Simulation summary

Calculations on BaCu2F7 [C2/c] with r²SCAN yield a logarithmic volume derivative of the magnetic moment of 0.00 and a bulk modulus of 72.3 GPa.

With r2SCAN+rVV10, we obtain for C19H12BrN [P-1] a per-atom electron population of the occupied Br(4p) states of 5.0 and a centroid of the occupied Br 4p PDOS (E_VBM = 0) of -2.80 eV.